PET-MAD-S 1.6 (machine-learned potential) run on RuNiSi4 (P4/mmm) finished: cell volume V = 83.49 Å³, number of formula units Z = 1
DFT (r2SCAN) run on Ni5Sb2 (C2/m) finished: volume of the conventional unit cell = 372.1 Å³, number of atoms in the cell = 28
optB88-vdW run on Sn2AgCu2 (P-3m1) finished: cell volume (Z = 1) = 102.6 Å³, volume per atom = 20.52 Å³
r2SCAN+rVV10 run on Pt13Te23 (P31m) finished: unit-cell volume = 873.7 Å³, number of formula units Z = 1
DFT (PBEsol) run on chalcopyrite GaCuTe2 finished: unit-cell volume = 429.0 Å³, number of atoms in the cell = 16, volume per atom = 26.82 Å³
r2SCAN+D3(BJ) run on 4H-Ge finished: cell volume (8 atoms) = 180.6 Å³
r2SCAN+U run on Rb2Co(SO4)2·6H2O (P21/c) finished: cell volume V (62 atoms) = 682.0 Å³
HISS run on AlTe (C2/m) finished: unit cell volume = 97.83 Å³, number of formula units Z = 2
r2SCANh run on ZnMnSi2O6 (P21/c) finished: conventional cell volume = 435.6 Å³, number of formula units Z = 4, volume per atom = 10.89 Å³
hybrid DFT (HSE06) run on Ba8Ge2AsP (I4/mmm) finished: volume of the conventional unit cell = 986.5 Å³, number of formula units Z = 2
MS2 run on perovskite CoHoO3 finished: conventional cell volume (Z = 4) = 201.2 Å³, volume per atom = 10.06 Å³
PET-OMat-S (machine-learned potential) run on HfZrCo2Ni2Zn2 (P-4m2) finished: unit cell volume = 111.1 Å³, number of formula units Z = 1, volume per atom = 13.89 Å³